First-principles data

crystal & symmetry & theory & result \\
\hline
FeLiSeS & Pna2$_1$, no. 33 & r2SCAN+rVV10 & cell volume 338.9 Å³; number of atoms in the cell 16 \\
CuAg$_3$I$_4$ & R-3m, no. 166 & PET-OMat-S (machine-learned potential) & unit cell volume (hexagonal axes) 661.4 Å³; number of atoms in the cell 24; volume per atom 27.56 Å³ \\
trigonal selenium & P3$_1$21, no. 152 & r2SCAN+D3(BJ) & unit cell volume 81.01 Å³; number of atoms in the cell 3; volume per atom 27.00 Å³ \\
RhBaLiF$_6$ & P312, no. 149 & r2SCAN & unit cell volume (Z = 1) 137.1 Å³ \\
Ba2RuSnO6 & Fm-3m & MACE-MPA-0 (machine-learned potential) & cell volume V 568.7 Å³; number of formula units Z 4 \\
RbTlBi2O4 & C2 & r2SCAN & unit cell volume (Z = 2) 346.4 Å³; volume per atom 21.65 Å³ \\
ScInAl2N4 & P2/m & PET-OMAD-S (machine-learned potential) & unit cell volume 80.39 Å³; number of formula units Z 1 \\
Sn$_2$SSe & C2/m, no. 12 & MACE-MPA-0 (machine-learned potential) & cell volume V (16 atoms) 423.1 Å³ \\
AcAg2BSe3S & P1 & vdW-DF2 & cell volume V (8 atoms) 198.5 Å³ \\
Al$_2$IrLi & Fm-3m, no. 225 & r2SCAN & volume of the conventional unit cell 216.2 Å³; number of atoms in the cell 16 \\
ferrite (iron) & - & PBE & volume of the conventional unit cell 22.80 Å³; number of atoms in the cell 2 \\
zirconium nitride & R3m, no. 160 & r2SCAN-L & conventional cell volume (hexagonal axes, Z = 6) 148.0 Å³; volume per atom 12.33 Å³ \\
iron diantimonide & Pnnm, no. 58 & MACE-MPA-0 (machine-learned potential) & unit-cell volume (6 atoms) 121.1 Å³ \\
BaFrF$_3$ & R3c, no. 161 & r2SCAN & cell volume (hexagonal axes) 761.0 Å³; number of formula units Z 6 \\
Mg$_2$NI & Pna2$_1$, no. 33 & r2SCAN & unit cell volume (16 atoms) 345.8 Å³ \\
FeCuF$_6$ & P2/c, no. 13 & PBE & conventional cell volume 215.5 Å³; number of atoms in the cell 16; volume per atom 13.47 Å³ \\